## In2 Ru1 (Fddd)
r²SCAN results
volume of the unit cell (Z = 8): 439.1 Å³

## Ag2 Al2 Be3 Te8 Zn1 (P-4)
r2SCAN+rVV10 results
volume of the unit cell (Z = 1): 428.0 Å³

## K4 Sb1 Te11 Zr6 (Pm)
r²SCAN results
volume of the unit cell (Z = 1): 753.9 Å³

## Ho5Th3Os2Al2 (F-43m)
r²SCAN results
volume of the unit cell (96 atoms): 2462 Å³

## Mo2RhAl (Pmmm)
PET-MAD-S 1.6 (machine-learned potential) results
volume of the unit cell: 58.74 Å³
number of formula units Z: 1

## LaRu2Ge2N (Fmmm)
r²SCAN results
volume of the unit cell: 417.5 Å³
number of formula units Z: 4
volume per atom: 17.39 Å³

## corundum-type In2O3 (R-3c)
SevenNet-0 (machine-learned potential) results
volume of the unit cell (hexagonal axes): 398.6 Å³
number of atoms in the cell: 30

## K2PCl5 (I4mm)
SevenNet-l3i5 (machine-learned potential) results
volume of the unit cell (Z = 2): 468.3 Å³

## Ag1 Au5 Se3 (Imma)
r2SCAN+rVV10 results
volume of the unit cell (36 atoms): 763.6 Å³

## Ni1 Se4 (P1)
r2SCAN+rVV10 results
volume of the unit cell (80 atoms): 1758 Å³

## bismuth sulphide (Bi2S3) (R-3c)
GGA-PBEsol results
volume of the unit cell (hexagonal axes, Z = 6): 815.4 Å³

## ordered KMg0.5Zn0.5F3 (Fm-3m)
DFT-LDA results
volume of the unit cell (40 atoms): 487.8 Å³

## monoclinic indium(II) selenide
DFT-LDA results
volume of the unit cell (8 atoms): 197.4 Å³

## Ni9 Sn1 (Cmmm)
r²SCAN results
volume of the unit cell: 681.0 Å³
number of atoms in the cell: 60

## H1 Pd3 Sr1 (Pm-3m)
r²SCAN results
volume of the unit cell (5 atoms): 75.70 Å³
volume per atom: 15.14 Å³

## Ba1 Br4 Sr1 (R-3m)
r2SCAN+rVV10 results
volume of the unit cell (hexagonal axes): 635.2 Å³
number of formula units Z: 3
volume per atom: 35.29 Å³